We ran r2SCAN meta-GGA on RbThAu4 in P6/mmm and found that its density is 10.96 g/cm³, its energy relative to the most stable decomposition products is 13 meV per atom, its cohesive energy (E_coh) is 3.95 eV/atom and its density of states at the Fermi level is 0.56 per eV per atom.